First-principles data

r²SCAN+U run on tetragonal Mg4MnO5 [I4/m, tetragonal] finished: free path beyond which half of the heat is carried at 300 K by the Boltzmann equation in r2SCAN+U = 84.3 nm, share of the heat-carrying phonons' scattering that is by four-phonon collisions at 300 K by the Boltzmann equation in r2SCAN+U = 6.1 %
r²SCAN+U run on monoclinic Pb2MoO4 [P21/c, monoclinic] finished: free path beyond which half of the heat is carried at 300 K by the Boltzmann equation in r2SCAN+U = 10.2 nm, share of the heat-carrying phonons' scattering that is by four-phonon collisions at 300 K by the Boltzmann equation in r2SCAN+U = 15.9 %
r²SCAN+U run on ilmenite-type MnSnO3 finished: free path beyond which half of the heat is carried at 300 K by the Boltzmann equation in r2SCAN+U = 59.2 nm, share of the heat-carrying phonons' scattering that is by four-phonon collisions at 300 K by the Boltzmann equation in r2SCAN+U = 7.0 %